Simulation summary

Task: estimate the MACE-MPA-0 (machine-learned potential) result for AgGaMnPt (F-43m, cubic).
Answer: unit cell volume 250.4 Å³, number of formula units Z 4 and volume per atom 15.65 Å³